{"formula": "IrNb₅Pt₄", "sg": "P4/mmm", "xc": "r²SCAN", "absorption cross section per unit volume of a small sphere in water from 400 to 700 nm [μm²/μm³]": 11, "absorption cross section per unit volume of a small sphere in water from 700 to 1350 nm [μm²/μm³]": 4.2}
{"formula": "Hf2CuZn", "sg": "Fm-3m", "xc": "r²SCAN", "absorption cross section per unit volume of a small sphere in water from 400 to 700 nm [μm²/μm³]": 16, "absorption cross section per unit volume of a small sphere in water from 700 to 1350 nm [μm²/μm³]": 5.6}
{"formula": "GaGe₂NiSr", "sg": "I4̄m2", "xc": "r²SCAN", "absorption cross section per unit volume of a small sphere in water from 400 to 700 nm [μm²/μm³]": 17, "absorption cross section per unit volume of a small sphere in water from 700 to 1350 nm [μm²/μm³]": 5.5}
{"formula": "Ir₅MnRh₂", "sg": "I4/mmm", "xc": "r²SCAN", "absorption cross section per unit volume of a small sphere in water from 400 to 700 nm [μm²/μm³]": 7.3, "absorption cross section per unit volume of a small sphere in water from 700 to 1350 nm [μm²/μm³]": 2.0}
{"formula": "Ag₂Ga₅Mg₄", "sg": "P2/m", "xc": "r²SCAN", "absorption cross section per unit volume of a small sphere in water from 400 to 700 nm [μm²/μm³]": 8.3, "absorption cross section per unit volume of a small sphere in water from 700 to 1350 nm [μm²/μm³]": 1.6}
{"formula": "Cu₂Zn₃Zr", "sg": "P6₃/mmc", "xc": "r²SCAN", "absorption cross section per unit volume of a small sphere in water from 400 to 700 nm [μm²/μm³]": 16, "absorption cross section per unit volume of a small sphere in water from 700 to 1350 nm [μm²/μm³]": 4.5}
{"formula": "HfZr2Co", "sg": "Pnma", "xc": "r²SCAN", "absorption cross section per unit volume of a small sphere in water from 400 to 700 nm [μm²/μm³]": 13, "absorption cross section per unit volume of a small sphere in water from 700 to 1350 nm [μm²/μm³]": 4.1}
{"formula": "Ga₄Pd₃PtY₂", "sg": "P4̄m2", "xc": "r²SCAN", "absorption cross section per unit volume of a small sphere in water from 400 to 700 nm [μm²/μm³]": 27, "absorption cross section per unit volume of a small sphere in water from 700 to 1350 nm [μm²/μm³]": 4.6}
{"formula": "Mg₂Y₂Zn₁₅", "sg": "R3̄m", "xc": "r²SCAN", "absorption cross section per unit volume of a small sphere in water from 400 to 700 nm [μm²/μm³]": 9.1, "absorption cross section per unit volume of a small sphere in water from 700 to 1350 nm [μm²/μm³]": 4.0}
{"formula": "Sc₃SiTe₂", "sg": "C2/m", "xc": "r²SCAN", "absorption cross section per unit volume of a small sphere in water from 400 to 700 nm [μm²/μm³]": 14, "absorption cross section per unit volume of a small sphere in water from 700 to 1350 nm [μm²/μm³]": 4.8}
{"formula": "Ni₄SiZn₃", "sg": "P4/mmm", "xc": "r²SCAN", "absorption cross section per unit volume of a small sphere in water from 400 to 700 nm [μm²/μm³]": 24, "absorption cross section per unit volume of a small sphere in water from 700 to 1350 nm [μm²/μm³]": 5.2}
{"formula": "AlLaZn", "sg": "Imma", "xc": "r²SCAN", "absorption cross section per unit volume of a small sphere in water from 400 to 700 nm [μm²/μm³]": 13, "absorption cross section per unit volume of a small sphere in water from 700 to 1350 nm [μm²/μm³]": 3.9}